First-principles data

Calculations on LaPt4CuGa2 [R-3m, #166] with r2SCAN yield a mean Bader basin volume V_Bader of La of 21.3 Å³, a mean Bader basin volume V_Bader of Pt of 21.1 Å³, a mean Bader basin volume V_Bader of Cu of 9.7 Å³ and a mean Bader basin volume V_Bader of Ga of 12.0 Å³.
Calculations on TlAg5F6 [C2/m, #12] with r2SCAN yield a theoretical bandgap energy of 1.49 eV.
Calculations on V3Mo3Ge2 [R32, #155] with r2SCAN+rVV10 yield an adhesion energy per unit area on MgO(001) at the r²SCAN+rVV10 level of 1.33 J/m^2.
Calculations on MnIrPdAl [I-4m2, #119] with r2SCAN yield a (ρλ)_max (worst transport axis) of 38.2 ×10⁻¹⁶ Ω m².
With r2SCAN, we obtain for Ti2MoSi6 [C222, #21] an absorptive part of the interband relative permittivity at 0.5 eV of 37, an absorptive part of the interband relative permittivity at 0.75 eV of 27, an absorptive part of the interband relative permittivity at 1 eV of 23, an absorptive part of the interband relative permittivity at 1.25 eV of 19, an absorptive part of the interband relative permittivity at 1.5 eV of 17 and an absorptive part of the interband relative permittivity at 2 eV of 15.
Calculations on CdAlBiTe [R3m, #160] with HSE06 + SOC yield a Seebeck tensor component S_aa at 300 K without doping of -72 uV/K, a Seebeck tensor component S_aa at 600 K without doping of -57 uV/K, a Seebeck tensor component S_aa at 900 K without doping of -57 uV/K, a Seebeck coefficient along c at zero doping and T = 300 K of -195 uV/K, a Seebeck coefficient along c at zero doping and T = 600 K of -148 uV/K and a Seebeck coefficient along c at zero doping and T = 900 K of -128 uV/K.
With r2SCAN+rVV10, we obtain for Zr2TaC2 [C2/c, #15] an adhesion energy per unit area on MgO(001) at the r²SCAN+rVV10 level of 0.74 J/m^2, an interfacial energy with MgO(001) (r2SCAN+rVV10) of 2.77 J/m^2 and an adhesion-to-cohesion ratio for contact with MgO(001) at the r²SCAN-rVV10 level of 0.16.
With r2SCAN+U, we obtain for Ni3TiSn2(PO4)6 [R3] an E_VBM − E_VBM(opposite spin) of 0.10 eV and a fully spin-polarised energy range at the bottom of the conduction band of 0.00 eV.
With r2SCAN, we obtain for HgZn2S3 [Fdd2, #43] (remark: without LO-TO splitting) a maximum zone-center phonon frequency (no LO-TO splitting) of 332 1/cm.
Calculations on the (100) face of Ba3Pd2Ga2 [Immm, #71] (10.9 Å film) with PBEsol yield a surface formation energy of 0.68 J/m^2.
With r2SCAN, we obtain for Hg2Mo2O7 [P-1] an elastic constant C44 of 12.1 GPa, an elastic constant C55 of 57.7 GPa, an elastic constant C66 of 30.0 GPa, an elastic constant C14 of -11.7 GPa, an elastic constant C15 of 28.7 GPa and an elastic constant C16 of 2.4 GPa.
With r2SCAN, we obtain for BaNb4O11 [P6_322, #182] an effective mass of holes in the a–b plane of 3.3 m_0 and a m*_h,∥c of 14 m_0.
Calculations on Ca2Cu2In [Immm, #71] with r2SCAN (remark: without LO-TO splitting) yield a maximum zone-center phonon frequency (no LO-TO splitting) of 193 1/cm.
With HSE06, we obtain for RbGeON [Ima2, #46] a volume of 16.0 A^3/atom.
Calculations on CoAl2O4 (100) contacted by ZrSiS (001) with r2SCAN+rVV10 with HSE06 band edges (remark: this method failed a lab check: a barrier's change between two metals on one substrate) yield an n-type barrier height of 2.38 eV and a p-type barrier height of 2.71 eV.
With r2SCAN+U, we obtain for MnHfV2O6 [P1, #1] an effective valence band density of states (300 K) of 2.9e+20 cm⁻³, an energy separation to the next valence band of the same spin of 0.09 eV and an energy separation between the spin-up and spin-down valence-band maxima of 0.77 eV.
Calculations on V2AlC (0001) deposited on monoclinic MoO2 (100) with r2SCAN+rVV10 yield an ideal work of separation (W_sep) of 3.69 J/m^2, a closest atomic contact across the interface of 2.07 angstrom and a work function difference (film minus the substrate) of 0.69 eV.
With RPBE, we obtain for β-cadmium tellurite [Pnma, #62] (remark: it relaxed far from the starting structure) a heat of formation of -0.96 eV atom⁻¹. Experimentally, CdTeO3 (phase not stated) has a formation enthalpy of -1.338 eV/atom (crystalline).
Calculations on Y7CoS5 [Cmcm, #63] with r2SCAN yield an electronic DOS at the Fermi energy of 0.40 per eV per atom.
With r2SCAN, we obtain for γ-magnesium orthogermanate (at 600 K) a 3rd-order/2nd-order force ratio in percent for thermal displacements with classical statistics of 21, a four-phonon scattering as a percentage of all scattering of heat-carrying phonons of 6 and a Wigner coherence term as a percentage of total κ_L of 6.
Calculations on Zr6NbAu5 [Cmmm, #65] with r2SCAN yield a L* value of 78, an a* of 2, a b* value of 7 and a CIELAB chroma C* of 7.
With r2SCAN with HSE06 band edges, we obtain for Sr on Ag's site in Ag2CdGeS4 [Pmn21] (in the growth that favours it most) (remark: further charges may be stable) a formation energy in the +1 charge state with the Fermi level at the valence band maximum of 0.25 eV, a formation energy in the 0 charge state with the Fermi level at the valence band maximum of 1.98 eV and a formation energy in the -1 charge state with the Fermi level at the valence band maximum of 3.87 eV.
With r2SCAN, we obtain for Ca4Al6CrO16 [I-4] an effective mass of holes in the a–b plane of 11 m_0 and a m*_h,∥c of 11 m_0.
With HSE06, we obtain for LaTiPt2Ge2 [P-3m1, #164] (on the lattice of LaScPt2Ge2) an electronic density of states near the Fermi level (within about 0.2 eV) of 0.450 states/eV per atom.
Calculations on Mo3AlB4 [Pmmm] with r2SCAN yield an average interband ε₂ between 800 and 2500 nm of 22.
Calculations on NaAlH4 [Cmcm] (on the lattice of NaGaH4) with r2SCAN yield a lowest zone-center optical phonon frequency (negative if imaginary) of 49.74 1/cm, a mean electronic dielectric constant ε_∞ of 2.692 and a zero-frequency electronic refractive index (directional average) of 1.641.
With HSE06, we obtain for Ag substituting for Zn in Sc4Ru2ZnGa [R-3m] (1 in 4) an electronic density of states near the Fermi level (within about 0.4 eV) of 0.421 states/eV per atom.
Calculations on LiAl2NbN4 [P2_1, #4] with r2SCAN, an upper bound yield a ferroelectric double-well depth of 35.9 meV per atom and a polarization switching barrier of 41.7 meV per atom.
Calculations on Bi6Zn2Te4Se2S5 [P3m1] with r2SCAN+rVV10 yield a calculated density of 6.87 g/cm^3, an energy relative to competing phases of 84 meV per atom and a cohesive energy of 3.02 eV atom⁻¹.
Calculations on monoclinic magnesium tungstate with HSE06 yield a theoretical bandgap energy of 4.88 eV. In experiments on it, the band gap is 4.06 eV (wolframite, direct, optical absorption).
Calculations on La2YBi3 [P-3m1, #164] with r2SCAN+rVV10 yield an elastic constant C11 of 95.8 GPa, an elastic constant C12 of 28.4 GPa, an elastic constant C13 of 41.5 GPa, an elastic constant C33 of 82.9 GPa, an elastic constant C44 of 46.5 GPa and an elastic constant C14 of 18.4 GPa.
Calculations on CsZr2(AsO4)3 [R-3c, #167] (at 300 K) with r2SCAN yield an upper cut-off frequency enclosing 50% of the integrated spectral thermal conductivity κ(ω) for 100 nm grains of 81 1/cm.